Simulation summary

## CdNi₄Pr [F4̄3m, #216]
r²SCAN results
energy above hull: 12 meV/atom
states at Fermi level: 0.46 per eV per atom
unenhanced Sommerfeld coefficient: 6.48 mJ/(mol K²)
density: 9.09 g/cm³
net moment without 4f moments: 0.75 μB per formula unit

## SrAgGa3 [I4mm]
r²SCAN results
energy above hull: 21 meV/atom
cohesive energy: 3.04 eV/atom
states at Fermi level: 0.33 per eV per atom
unenhanced Sommerfeld coefficient: 3.90 mJ/(mol K²)
density: 6.30 g/cm³

## AlNbO3 [Pca21]
r²SCAN, quasi-harmonic to first order, at constant pressure, with the electrons' part, if any results
heat capacity at constant pressure at 300 K by r2SCAN: 85.0 J/(mol K)

## VTaCoSi2 [I-4m2]
PBEsol+DMFT results
electronic heat capacity coefficient γ: 37.150 mJ/(mol K²)